Computed values

We ran DFT (PBEsol) on Pb7Sn [P3m1] and found that its unit cell volume is 323.2 Å³ and its number of atoms in the cell is 8. We ran r2SCAN meta-GGA on AlMgPb₂Y [P3m1] and found that its unit cell volume is 135.8 Å³, its number of atoms in the cell is 5 and its volume per atom is 27.15 Å³. When SnV [P6/mmm] is calculated with DFT-LDA, the unit cell volume (6 atoms) is 114.1 Å³. When SSnTe [R3m] is calculated with PBE+D3(BJ), the unit cell volume (hexagonal axes) is 229.6 Å³, the number of formula units Z is 3 and the volume per atom is 25.52 Å³.